DFT results

1. hexagonal LiS (space group P63/mmc): r²SCAN unit cell volume (8 atoms) 130.1 Å³
2. Sr2LaFeO6 (space group Fm-3m): BLYP (remark: not the ground state) volume of the unit cell (Z = 4) 597.9 Å³
3. tetragonal CaY2GaN (space group P4/mmm): r²SCAN unit cell volume (Z = 1) 107.7 Å³, volume per atom 21.54 Å³
4. monoclinic Ba3CoRhO6 (space group C2/c): PBE+U volume of the conventional unit cell 681.6 Å³, number of formula units Z 4, volume per atom 15.49 Å³
5. tetragonal NiCuIn4 (space group P4/mmm): HSE cell volume V 121.7 Å³, number of atoms in the cell 6
6. cubic FeCoNi2 (space group F-43m): GGA-PBE conventional cell volume 179.6 Å³, number of atoms in the cell 16, volume per atom 11.22 Å³
7. monoclinic HfSn3O8 (space group C2/m): DFT-LDA volume of the unit cell 287.9 Å³, number of atoms in the cell 24
8. kesterite-type Cu2ZnGeTe4: HSEsol volume of the unit cell 424.2 Å³, number of atoms in the cell 16